[DFT (r2SCAN)] Pd7InBi2 (I4/mmm): Re(ε) at 633 nm = -10, dielectric loss factor ε″ at 633 nm wavelength = 21
[DFT (r2SCAN)] tetragonal Rh5CuAl4 (P4/mmm): Re(ε) at 633 nm = -2.2, dielectric loss factor ε″ at 633 nm wavelength = 18
[DFT (r2SCAN)] tetragonal Sc4PdCu3 (P4/mmm): Re(ε) at 633 nm = -3.6, dielectric loss factor ε″ at 633 nm wavelength = 6.8
[DFT (r2SCAN)] tetragonal LiHf2Al9 (P4/mmm): Re(ε) at 633 nm = -1.4, dielectric loss factor ε″ at 633 nm wavelength = 30
[DFT (r2SCAN)] orthorhombic Sr3Ir4Si4 (Immm): Re(ε) at 633 nm = -1.4, dielectric loss factor ε″ at 633 nm wavelength = 18
[DFT (r2SCAN)] tetragonal Zr4Zn3 (I4/mmm): Re(ε) at 633 nm = 1.1, dielectric loss factor ε″ at 633 nm wavelength = 24
[DFT (r2SCAN)] cubic Ni3Ga4 (Ia-3d): Re(ε) at 633 nm = -2.5, dielectric loss factor ε″ at 633 nm wavelength = 13
[DFT (r2SCAN)] hexagonal ZrSi2 (P6222): Re(ε) at 633 nm = 7.3, dielectric loss factor ε″ at 633 nm wavelength = 23
[DFT (r2SCAN)] orthorhombic Y2ZnGa3 (Fmmm): Re(ε) at 633 nm = 0.20, dielectric loss factor ε″ at 633 nm wavelength = 13
[DFT (r2SCAN)] tetragonal MgTiPd2Cu2Al2 (P-4m2): Re(ε) at 633 nm = 2.7, dielectric loss factor ε″ at 633 nm wavelength = 17
[DFT (r2SCAN)] Sc4IrZn3 (P4/mmm): Re(ε) at 633 nm = -1.7, dielectric loss factor ε″ at 633 nm wavelength = 16
[DFT (r2SCAN)] monoclinic Y2Au2In3 (C2/m): Re(ε) at 633 nm = -6.3, dielectric loss factor ε″ at 633 nm wavelength = 20